Computed values

tetragonal AgCuAlInTe$_4$ in I$\bar{4}$; MACE-MPA-0 (machine-learned potential); unit cell volume (16 atoms): 503.1 Å³; volume per atom: 31.44 Å³
LiAgCrO4 in I-4; hybrid DFT (HSE06); cell volume: 210.1 Å³; number of atoms in the cell: 14; volume per atom: 15.01 Å³